First-principles data

La8Mg2P3S6 [R-3m, No. 166], wavelength: 555, thickness: 200
functional: PBEsol
lowest plasma energy ħω_p over all polarisations: 1.40 eV
ratio of the second-largest to the largest principal plasma energy: 1
width of the transparency window above the lowest plasmon: 0.00 eV
reflectance at 555 nm: 18 %
plasmonic quality factor −ε_1/ε_2 at 555 nm: 0.00
L*: 50

Sc4ON3 [Pm-3m, No. 221]
functional: r2SCAN
lowest plasma energy ħω_p over all polarisations: 4.54 eV
ratio of the second-largest to the largest principal plasma energy: 1
flat-surface solar absorptance: 51 %
visible light transmission (VLT) at 10 nm film thickness: 93 %
plasmonic quality factor −ε_1/ε_2 at 633 nm: 0.00
reflectance at 633 nm: 2 %